Calculated properties

Formula & Space group & Method & Lowest principal unscreened plasma frequency [eV] & Lowest plasmon excitation energy [eV] & −ε′/ε″ (633 nm) & Absorptance averaged over the solar spectrum in the opaque limit [%] & T$_{vis}$ of a 10 nm film [%] & Spectral extent of optical hyperbolicity [eV] \\
\hline
magnesium zirconium carbide MgZr$_{2}$C & R$\bar{3}$m, no. 166 & DFT-r2SCAN & 2.41 & 15.46 & 0.09 & 46 & 27 & 0.00 \\